Computed values

We ran r²SCAN on Sc6IrZn5 in Cmmm and found that its electrons per atom (filled shells, Sc 3d) is 2.1, its band centre from the Fermi level (filled shells, Sc 3d) is -1.81 eV, its electrons per atom (filled shells, Ir 5d) is 8.1, its band centre from the Fermi level (filled shells, Ir 5d) is -2.94 eV, its electrons per atom (filled shells, Zn 3d) is 9.9 and its band centre from the Fermi level (filled shells, Zn 3d) is -7.29 eV.

When Nb2CuZn in P4/mmm is calculated with r²SCAN, the electrons per atom (filled shells, Nb 4d) is 4.6, the band centre from the Fermi level (filled shells, Nb 4d) is -1.98 eV, the electrons per atom (filled shells, Cu 3d) is 9.6, the band centre from the Fermi level (filled shells, Cu 3d) is -3.25 eV, the electrons per atom (filled shells, Zn 3d) is 9.9 and the band centre from the Fermi level (filled shells, Zn 3d) is -7.25 eV.

When La6AlGe2 in Immm is calculated with r²SCAN, the electrons per atom (filled shells, La 5d) is 2.1, the band centre from the Fermi level (filled shells, La 5d) is -1.32 eV, the electrons per atom (filled shells, La 4f) is 0.1, the band centre from the Fermi level (filled shells, La 4f) is -1.04 eV, the electrons per atom (filled shells, Al 3p) is 2.2 and the band centre from the Fermi level (filled shells, Al 3p) is -1.17 eV.

When La4CBi2 in I4/mmm, no. 139 is calculated with r2SCAN+rVV10, the electrons per atom (filled shells, La 5d) is 2.0, the electrons per atom (filled shells, La 4f) is 0.2, the band centre from the Fermi level (filled shells, La 4f) is -1.69 eV, the electrons per atom (filled shells, C 2p) is 3.0, the band centre from the Fermi level (filled shells, C 2p) is -2.11 eV and the electrons per atom (filled shells, Bi 6s) is 1.6.

When Cs2CaAg2(SCN)6·2H2O in P21/c is calculated with r2SCAN+rVV10, the electrons per atom (filled shells, O 2p) is 5.1, the band centre from the valence band top (filled shells, O 2p) is -4.98 eV, the electrons per atom (filled shells, N 2p) is 3.7, the band centre from the valence band top (filled shells, N 2p) is -3.67 eV, the electrons per atom (filled shells, H 1s) is 0.4 and the band centre from the valence band top (filled shells, H 1s) is -8.11 eV.

When Ba3CuAg in C2/m, no. 12 is calculated with r2SCAN+rVV10, the electrons per atom (filled shells, Ba 5p) is 6.0, the band centre from the Fermi level (filled shells, Ba 5p) is -14.42 eV, the electrons per atom (filled shells, Cu 3d) is 9.9, the band centre from the Fermi level (filled shells, Cu 3d) is -3.03 eV, the electrons per atom (filled shells, Ag 4d) is 9.9 and the band centre from the Fermi level (filled shells, Ag 4d) is -4.92 eV.

We ran r²SCAN on Ti2Rh2In3 in R-3m and found that its electrons per atom (filled shells, Ti 3d) is 2.8, its band centre from the Fermi level (filled shells, Ti 3d) is -1.99 eV, its electrons per atom (filled shells, Rh 4d) is 8.3, its band centre from the Fermi level (filled shells, Rh 4d) is -3.07 eV, its electrons per atom (filled shells, In 5s) is 1.0 and its band centre from the Fermi level (filled shells, In 5s) is -6.66 eV.

We ran r²SCAN on Pd9Au2In in P4/mmm, no. 123 and found that its electrons per atom (filled shells, In 5p) is 1.9 and its band centre from the Fermi level (filled shells, In 5p) is -3.66 eV.